MACE-MPA-0 (machine-learned potential) run on AuRhS2 (P2/c) finished: ΔEf = -0.30 eV atom⁻¹
r2SCAN run on Sr2Ag3Ga4Al (P-4m2, #115) finished: ΔEf = -0.35 eV atom⁻¹
MACE-MPA-0 (machine-learned potential) run on BaZn2O3 (Immm, #71) finished: ΔEf = -1.91 eV atom⁻¹
HSE06 run on MgSnTe (F-43m) (remark: doubtful: it includes the strain energy of another functional's geometry) finished: ΔEf = 0.14 eV atom⁻¹
r2SCAN run on Zr3InN (P-1, #2) finished: ΔEf = -0.96 eV atom⁻¹
r2SCAN run on HfNb2P (I-4, #82) finished: ΔEf = -0.76 eV atom⁻¹
PBEsol run on Ti2NbIr (P42/mmc, #131) finished: ΔEf = -0.56 eV atom⁻¹
rVV10 run on K2TeI6 (R-3, #148) finished: ΔEf = -1.09 eV atom⁻¹
SevenNet-l3i5 (machine-learned potential) run on Ti2RuNi2Si5 (I4mm, #107), I4mm configuration, 56% heteroatomic pairs (remark: doubtful: it relaxed to a cell whose proportions differ from the given one's by over 8%) finished: ΔEf = -0.50 eV atom⁻¹
HSE06+D3 run on AgRuO(PO4) (C2/c, #15) finished: ΔEf = -1.41 eV atom⁻¹
r2SCAN+rVV10 run on BaUSi2O8 (Cmcm) finished: ΔEf = -3.26 eV atom⁻¹
r2SCAN run on Fe2C2N3H3F5 (C2/c, #15) finished: ΔEf = -1.21 eV atom⁻¹
PET-OMat-S (machine-learned potential) run on Pt2Ni4AlGe5 (I4/mmm) finished: ΔEf = -0.16 eV atom⁻¹
r2SCAN+rVV10 run on RbAg2TaBr8 (P-1, #2) finished: ΔEf = -0.95 eV atom⁻¹
RPA run on AlB2-type YSi2, structure from r2SCAN relaxation finished: ΔEf = -0.50 eV atom⁻¹
r2SCAN+rVV10 run on Ba2ScGaSe5 (Cmc21) finished: ΔEf = -1.86 eV atom⁻¹